formula; symmetry; functional; Na–I nearest-neighbor distance [Å]; Tl–I nearest-neighbor distance [Å]; Cs–I nearest-neighbor distance [Å]
ordered Cs0.5Na1.5TlI3; C2/m; r²SCAN+rVV10; 3.15; 3.44; 3.67